First-principles data

crystal	symmetry	functional	result
La2IrGa8	P4/mmm	DFT-r2SCAN	Ga 4s PDOS per atom integrated over occupied states 1.1; centroid of the occupied Ga 4s PDOS (EF = 0) -6.00 eV; Ga 4p PDOS per atom integrated over occupied states 1.9; centroid of the occupied Ga 4p PDOS (EF = 0) -3.17 eV
Cs2SrYbAs2	P-4m2	r2SCAN+rVV10	Cs 5p PDOS per atom integrated over occupied states 5.9; mean energy of the filled cesium 5p states measured from the valence band edge -10.90 eV; Yb 5d PDOS per atom integrated over occupied states 1.5; Yb 4f PDOS per atom integrated over occupied states 13.9; mean energy of the filled ytterbium 4f states measured from the valence band edge -0.04 eV; As 4s PDOS per atom integrated over occupied states 1.6